We ran r²SCAN+rVV10 on triclinic Ca4GeHf3O12 (space group P-1) (partner: Al(001)) and found that its work of adhesion to Al(001) (r2SCAN+rVV10) is 1.51 J/m^2 and its wetting ratio Wad/2γ with Al(001) (r²SCAN+rVV10) is 0.62.